Compound	Symmetry	Theory	Result
Ba₃Pt₇In₂	R3̄m, #166	r2SCAN meta-GGA	Ba-5d N(E_F) per eV per Ba atom 0.35; Pt-5d N(E_F) per eV per Pt atom 0.32; In-5s N(E_F) per eV per In atom 0.080; In-5p N(E_F) per eV per In atom 0.47
SrLaPd4Si4	P4/mmm	r2SCAN meta-GGA	Sr-4d N(E_F) per eV per Sr atom 0.60; La-5d N(E_F) per eV per La atom 0.78; La-4f N(E_F) per eV per La atom 0.076; Pd-4d N(E_F) per eV per Pd atom 0.35; Si-3p N(E_F) per eV per Si atom 0.47
La₂Rh₃Si₅	Ibam, #72	r2SCAN meta-GGA	La-5d N(E_F) per eV per La atom 0.53; La-4f N(E_F) per eV per La atom 0.085; Rh-4d N(E_F) per eV per Rh atom 0.52; Si-3p N(E_F) per eV per Si atom 0.32
CaPt₃In₆	P2₁/m, #11	r2SCAN meta-GGA	Ca-3d N(E_F) per eV per Ca atom 0.31; Pt-5d N(E_F) per eV per Pt atom 0.20; In-5s N(E_F) per eV per In atom 0.075; In-5p N(E_F) per eV per In atom 0.34